Simulation summary

Heusler Ru₂TiGa / r2SCAN / ΔE_f: -0.68 eV per atom
Ca₂YAl₉ (R-3m, rhombohedral) / r2SCAN / ΔE_f: -0.30 eV per atom
ScNiAg₃Bi₃ (Pmm2, orthorhombic), nonmagnetic calculation / r2SCAN+rVV10 / ΔE_f: -0.20 eV per atom
Mg4Pd5Pt4 (I4/m) / r2SCAN / ΔE_f: -0.57 eV per atom
gallium orthoborate (P2₁, monoclinic) / HSEsol / ΔE_f: -2.26 eV per atom
CsRbMg2Cl6 (Fm-3m) / r2SCAN / ΔE_f: -2.24 eV per atom
Ca₂Ni₄Ge₃P (P-4m2, tetragonal) / r2SCAN / ΔE_f: -0.59 eV per atom
Si₂Ge₂N₄SO (Cm, monoclinic), m/n superlattice, m = 2, n = 2 / PBEsol / ΔE_f: -0.91 eV per atom
Ta₃Fe₈Pt (R3m, rhombohedral) / r2SCAN / ΔE_f: -0.15 eV per atom
Sn₃GeSe₄ (R3m, rhombohedral) / PET-MAD-S 1.6 (machine-learned potential) / ΔE_f: -0.36 eV per atom
C15H11N3O4S (P21) / r2SCAN+rVV10 / ΔE_f: -0.11 eV per atom
RbTl2CuO2 (Pnnm) / r2SCAN+rVV10 / ΔE_f: -0.84 eV per atom